Q: What does r2SCAN give for SrNa₂AsH (P4/mmm)?
A: The r2SCAN E_g w/o SOC is 0.84 eV.

Task: estimate the r²SCAN+rVV10 with HSE06 band edges result for Sb₂TeSe₂ (0001) (R3m) on top of ZnTe (110) (F-43m).
Answer: E_c(Sb₂TeSe₂) - E_c(ZnTe) -1.10 eV